First-principles data

1. HfTiMnNiSi<sub>2</sub> (space group P31m): r²SCAN+rVV10 largest site-resolved magnetic moment 2.63 μB, magnetization 0.25 T, magnitude of the spin polarisation of the Fermi-level density of states 11 %, magnetic energy difference ΔE = E<sub>other</sub> − E<sub>FM</sub> (lowest-energy other order) 5 meV per magnetic atom
2. Ti<sub>2</sub>GeO<sub>2</sub> (space group P1): DFT (r2SCAN) (remark: the magnetic order is undecided) largest site-resolved magnetic moment 0.59 μB, magnetization 0.01 T, magnitude of the spin polarisation of the Fermi-level density of states 5 %, magnetic energy difference ΔE = E<sub>other</sub> − E<sub>FM</sub> (lowest-energy other order) 0.0 meV per magnetic atom
3. Sc<sub>2</sub>BO (space group P-3m1): DFT (r2SCAN) largest site-resolved magnetic moment 0.24 μB, magnetization 0.00 T, magnitude of the spin polarisation of the Fermi-level density of states 0.00 %, magnetic energy difference ΔE = E<sub>other</sub> − E<sub>FM</sub> (lowest-energy other order) -6 meV per magnetic atom
4. AlNiBO4 (space group Pnma): hybrid DFT (HSE06) largest site-resolved magnetic moment 1.72 μB, magnetization 0.00 T, magnetic energy difference ΔE = E<sub>other</sub> − E<sub>FM</sub> (lowest-energy other order) -3 meV per magnetic atom
5. V<sub>3</sub>Sb<sub>4</sub> (space group C2/m): r²SCAN+rVV10 largest site-resolved magnetic moment 2.33 μB, magnetization 0.04 T, magnitude of the spin polarisation of the Fermi-level density of states 0.00 %, magnetic energy difference ΔE = E<sub>other</sub> − E<sub>FM</sub> (lowest-energy other order) -199.9 meV per magnetic atom
6. Na<sub>4</sub>Cu<sub>3</sub>FeO<sub>8</sub> (space group P-1): r²SCAN+U largest site-resolved magnetic moment 3.96 μB, magnetic energy difference ΔE = E<sub>other</sub> − E<sub>FM</sub> (lowest-energy other order) -48 meV per magnetic atom
7. B2 MnZn (space group Pm-3m): DFT (r2SCAN) largest site-resolved magnetic moment 3.82 μB, magnetization 0.00 T, magnitude of the spin polarisation of the Fermi-level density of states 0.00 %, magnetic energy difference ΔE = E<sub>other</sub> − E<sub>FM</sub> (lowest-energy other order) -27 meV per magnetic atom; vs experimental value: Mn0.50Zn0.50 (alloy, β1, CsCl type, Pm-3m): ordered moment = 3.4 μB (for Mn, canted, total Mn moment, neutron diffraction)
8. CaMoO<sub>3</sub> (space group Pnma): r²SCAN+U+rVV10 largest site-resolved magnetic moment 1.01 μB, magnetization 0.00 T, magnetic energy difference ΔE = E<sub>other</sub> − E<sub>FM</sub> (lowest-energy other order) -65 meV per magnetic atom
9. ScMnSi<sub>2</sub> (space group Pmmn): DFT (r2SCAN) largest site-resolved magnetic moment 2.34 μB, magnetization 0.00 T, magnitude of the spin polarisation of the Fermi-level density of states 0.00 %, magnetic energy difference ΔE = E<sub>other</sub> − E<sub>FM</sub> (lowest-energy other order) -47 meV per magnetic atom
10. Mg<sub>4</sub>NiO<sub>5</sub> (space group Ama2): r²SCAN+U largest site-resolved magnetic moment 1.67 μB, magnetization 0.00 T, magnetic energy difference ΔE = E<sub>other</sub> − E<sub>FM</sub> (lowest-energy other order) -61 meV per magnetic atom
11. V<sub>2</sub>Rh<sub>5</sub>Ge (space group Pbam): DFT (r2SCAN) (remark: the magnetic order is undecided) largest site-resolved magnetic moment 1.18 μB, magnetization 0.00 T, magnitude of the spin polarisation of the Fermi-level density of states 0.00 %, magnetic energy difference ΔE = E<sub>other</sub> − E<sub>FM</sub> (lowest-energy other order) -5 meV per magnetic atom
12. U2O5 (space group Pbam): DFT (r2SCAN) largest site-resolved magnetic moment 0.89 μB, magnetization 0.00 T, magnetic energy difference ΔE = E<sub>other</sub> − E<sub>FM</sub> (lowest-energy other order) -12 meV per magnetic atom